Task: estimate the DFT-r2SCAN result for AgRhIO<sub>6</sub> [P-31c, no. 163].
Answer: site-resolved magnetic moment (Ag) 0.21 μ_B, site-resolved magnetic moment (Rh) 0.32 μ_B and site-resolved magnetic moment (O) 0.06 μ_B

Q: What does DFT-r2SCAN give for Mg<sub>2</sub>RhAu<sub>3</sub> [Pm, no. 6]?
A: The bulk modulus B is 122 GPa.